First-principles data

[phonons at Γ and the response to a field (r2SCAN+rVV10)] defect chalcopyrite HgIn2Te4: static permittivity, as AMSET was given it = 13.9, polar phonon's effective energy = 15 meV